Task: estimate the r2SCAN+U result for KBa2CoO4 in I4/mmm, No. 139.
Answer: magnetization M 0.0 μB per atom

Q: What does r2SCAN+U give for MnSeO4·H2O in C2/c, No. 15?
A: The magnetization M is 0.0 μB per atom.